DFT results

orthorhombic InCsF₄ [#38] / PBEsol / density ρ: 4.40 g/cm³
GdMnB2 [Pnma] / r²SCAN / density ρ: 7.73 g/cm³ / E_coh: 5.34 eV/atom / N(E_F): 0.31 per eV per atom
orthorhombic NiCl₂ [#58] / r²SCAN+U+rVV10 / density ρ: 3.79 g/cm³ / energy relative to competing phases: 60 meV atom⁻¹; vs expt.: NiCl2 (hexagonal, R-3m): density = 3.55 g/cm³ (298 K)
orthorhombic IrPS [#29] / r²SCAN / density ρ: 9.30 g/cm³ / energy relative to competing phases: -212 meV atom⁻¹ / E_coh: 5.37 eV/atom; vs expt.: IrPS (pyrite type): density = 9.4 g/cm³ (298 K, X-ray density)
tetragonal PtHf₂ [#139] / r²SCAN / density ρ: 15.89 g/cm³ / E_coh: 6.94 eV/atom / N(E_F): 0.465 per eV per atom
trigonal Zn₂CuIrLi₂ [#156] / r²SCAN / density ρ: 8.43 g/cm³ / E_coh: 3.08 eV/atom / N(E_F): 0.26 per eV per atom
tetragonal OsK₂O₂Br₄ [#139] / PBE / density ρ: 3.89 g/cm³ / energy relative to competing phases: 8 meV atom⁻¹ / E_coh: 3.56 eV/atom
hexagonal LiGeCl₃ [#173] / r²SCAN / density ρ: 2.50 g/cm³ / energy relative to competing phases: 40 meV atom⁻¹ / E_coh: 3.21 eV/atom